Computed values

Within DD-r2SCANH, Ag2CdSiO4 (I-42m) is found to have a computed band gap Eg of 2.39 eV.
TaFeAs (F-43m) was studied in DFT (r2SCAN), where its computed band gap Eg equals 1.16 eV.
Within DFT (LDA), anti-CdI2-type Ti2O (+4.5% shear deformation between [0001] and [1-100]) is found to have a computed band gap Eg of 0.00 eV.
Within hybrid DFT (HSE06), RbLa2C6O6N6Cl (P63/m) is found to have a computed band gap Eg of 5.95 eV.
RaTiN2 (Cmce) was studied in hybrid DFT (HSE06), where its computed band gap Eg equals 2.55 eV.
Within hybrid DFT (HSE06), KTl2ZnF5 (Immm) is found to have a computed band gap Eg of 4.44 eV.
BaScIn (P4/nmm) was studied in DFT (r2SCAN), where its computed band gap Eg equals 0.00 eV.
Within hybrid DFT (HSE06), Cs2ClF (R-3m) is found to have a computed band gap Eg of 6.47 eV.
Within hybrid DFT (HSE06), PuHBrCl (R3m) is found to have a computed band gap Eg of 3.20 eV.
Within hybrid DFT (HSE06), Ba6Sb2PN (P21/c) is found to have a computed band gap Eg of 1.36 eV.
Sn2S3Se (Ima2) was studied in hybrid DFT (HSE06), where its computed band gap Eg equals 1.61 eV.
Within hybrid DFT (HSE06), La3Ta2N5Se2 (I4/mmm) is found to have a computed band gap Eg of 0.89 eV.